Computed values

PET-MAD-S 1.6 (machine-learned potential) run on chalcopyrite CdGeAs2 (I-42d) finished: unit cell volume = 404.3 Å³, number of atoms in the cell = 16, volume per atom = 25.27 Å³
vdW-DF-cx run on Ba2ZnO3 (Immm) finished: volume of the unit cell (12 atoms) = 206.7 Å³
MACE-MPA-0 (machine-learned potential) run on LaPt3B (P6/mmm) finished: volume of the unit cell (Z = 2) = 172.1 Å³, volume per atom = 17.21 Å³
PET-OMAD-S (machine-learned potential) run on Ag2Al (C2/c) finished: cell volume = 192.6 Å³, number of atoms in the cell = 12
rev-vdW-DF2 run on AsS2 (P63/mmc) finished: cell volume = 115.3 Å³, number of atoms in the cell = 6
MACE-MPA-0 (machine-learned potential) run on Sc2In2O (R-3m) finished: unit cell volume (hexagonal axes, 15 atoms) = 285.0 Å³, volume per atom = 19.00 Å³
r2SCAN meta-GGA run on NaBa2AgBr6 (R3) finished: volume of the conventional unit cell (hexagonal axes, Z = 3) = 1045 Å³
vdW-DF3-opt1 run on Au2Cu (P-1) finished: unit cell volume = 46.05 Å³, number of formula units Z = 1, volume per atom = 15.35 Å³
HSE06 hybrid DFT run on Pb5HgSe3Te3 (P3m1) finished: volume of the conventional unit cell = 368.8 Å³, number of atoms in the cell = 12
GGA-PBEsol run on SbNbO4 (Cmc21) finished: cell volume = 331.0 Å³, number of formula units Z = 4
EAM (force field) run on CoCu5Al (I4mm) finished: volume of the conventional unit cell = 174.3 Å³, number of atoms in the cell = 14
PBE+D3(BJ) run on 4H-CdI2 (P63mc) finished: cell volume (6 atoms) = 212.4 Å³
EAM (force field) run on PdCu2Au2 (C2/m) finished: conventional cell volume = 145.8 Å³, number of formula units Z = 2, volume per atom = 14.58 Å³
GGA-PBE run on K2SBr3I3 (R3m) finished: volume of the unit cell (hexagonal axes, Z = 3) = 1015 Å³, volume per atom = 37.58 Å³
r2SCAN+rVV10 run on MgSbAs (I212121) finished: cell volume (12 atoms) = 321.7 Å³
r2SCAN meta-GGA run on ZrCrH8 (I-4) finished: volume of the unit cell = 147.6 Å³, number of formula units Z = 2, volume per atom = 7.380 Å³
r2SCAN+rVV10 run on PbIn2S4 (Pnma) finished: unit cell volume = 621.9 Å³, number of formula units Z = 4
r2SCAN meta-GGA run on Ag2HgSiO4 (I-4) finished: unit cell volume = 232.5 Å³, number of formula units Z = 2
DFT-LDA run on In4AsSb3 (P3m1) finished: conventional cell volume (8 atoms) = 257.3 Å³
HSE06 hybrid DFT run on Mg2La2Au2Si3Ge (C2) finished: conventional cell volume = 403.3 Å³, number of atoms in the cell = 20
HISS run on NbAu3 (P4/nmm) finished: unit cell volume = 141.0 Å³, number of atoms in the cell = 8, volume per atom = 17.63 Å³
r2SCAN+rVV10 run on Mn3TiO6 (R3) finished: unit-cell volume (hexagonal axes) = 301.5 Å³, number of atoms in the cell = 30, volume per atom = 10.05 Å³
r2SCAN+D3 run on jadarite (NaLiHSiB3O8) finished: unit-cell volume (Z = 4) = 582.0 Å³
HSE06 hybrid DFT run on GaAl3P2As2 (Amm2) finished: cell volume V = 345.6 Å³, number of atoms in the cell = 16, volume per atom = 21.60 Å³